Calculated properties

With DFT-PBEsol, we obtain for ZnSn₃O₄ in Pm a cell volume V (8 atoms) of 149.9 Å³.
Calculations on Rh₂LaB₂ in Fddd with DFT-r2SCAN yield a cell volume V of 604.4 Å³ and a number of atoms in the cell of 40.